DFT results

At the r2SCAN+rVV10 level, CsYSnI<sub>6</sub> in P312, trigonal shows an energy above hull (E<sub>hull</sub>) of 44 meV/atom, an E<sub>coh</sub> per atom of 3.19 eV atom⁻¹, a ρ<sub>calc</sub> of 4.12 g cm⁻³ and a formation enthalpy with spin-orbit coupling of -1.253 eV atom⁻¹.
At the r2SCAN+rVV10 level, KY<sub>2</sub>CuBr<sub>8</sub> in P-1, triclinic shows an energy above hull (E<sub>hull</sub>) of 80 meV/atom, an E<sub>coh</sub> per atom of 3.88 eV atom⁻¹ and a ρ<sub>calc</sub> of 3.88 g cm⁻³.
At the r2SCAN level, ZnSiP in C2/m, monoclinic shows an energy above hull (E<sub>hull</sub>) of 91 meV/atom, an E<sub>coh</sub> per atom of 3.35 eV atom⁻¹ and a ρ<sub>calc</sub> of 3.63 g cm⁻³.
At the r2SCAN level, Rb<sub>2</sub>Pa(IO<sub>3</sub>)<sub>6</sub> in R-3, rhombohedral shows an energy above hull (E<sub>hull</sub>) of 29 meV/atom, an E<sub>coh</sub> per atom of 3.42 eV atom⁻¹, a ρ<sub>calc</sub> of 5.06 g cm⁻³ and a formation enthalpy with spin-orbit coupling of -0.937 eV atom⁻¹.